Simulation summary

1. tetragonal VTi2Si2 (P4/mbm), (100)-oriented surface, 6.4 Å thick film: PBEsol+DMFT largest long-lived d-shell local moment in the paramagnetic state 1.334 Bohr magnetons, highest instantaneous on-site magnetic moment of the d electrons 2.313 Bohr magnetons, QP mass enhancement 1.732
2. C54 TiSi2, ε = +2.4% along [001], all other strain components zero: PBEsol+DMFT largest long-lived d-shell local moment in the paramagnetic state 0.099 Bohr magnetons, highest instantaneous on-site magnetic moment of the d electrons 1.640 Bohr magnetons, QP mass enhancement 1.102
3. orthorhombic PdK2F3Br (Amm2): PBEsol+DMFT largest long-lived d-shell local moment in the paramagnetic state 0.019 Bohr magnetons, highest instantaneous on-site magnetic moment of the d electrons 0.782 Bohr magnetons
4. trigonal CrWSi4C6 (P3m1), under biaxial strain of +1.6% in the (0001) plane: PBEsol+DMFT largest long-lived d-shell local moment in the paramagnetic state 1.715 Bohr magnetons, highest instantaneous on-site magnetic moment of the d electrons 2.390 Bohr magnetons